SrTl₂Al₂ in I4/mmm, no. 139 was studied in r2SCAN+rVV10, where its computed energy gap equals 0.00 eV.
ordered Hg₂AsBr₀.₅Cl₀.₅ in Pmma, no. 51 was studied in hybrid DFT (HSE06), where its computed energy gap equals 1.14 eV.
NaBiSeS in Cc was studied in HSE06+D3, where its computed energy gap equals 1.16 eV.
Within DFT-PBE, HfZr₂C₃ in I4/mmm, no. 139 (same cell size and shape as HfTa₂C₃) is found to have a computed energy gap of 0.00 eV.